Computed values

Crystal	Space group	Theory	Formation energy per atom [eV atom⁻¹]
Ga9Co2Ca	No. 191	r2SCAN	-0.28
In3Zr4Sc2	No. 12	r2SCAN	-0.31